Computed values

Crystal & Space group & Method & Result \\
\hline
Cr(OH)3 & R-3 & HSE06 hybrid DFT & largest sphere-integrated Cr moment magnitude 2.50 μB \\
CsIrV2O8 & P-3 & HSE06 hybrid DFT & largest sphere-integrated Ir moment magnitude 0.85 μB \\
LaCrSbO6 & Cc & HSE06 hybrid DFT & largest sphere-integrated Cr moment magnitude 1.69 μB \\
Pb₃Mn₅V₂O₁₆ (lead manganese vanadium oxide) & P3̄m1 & HSE06 hybrid DFT & largest sphere-integrated Mn moment magnitude 4.12 μB \\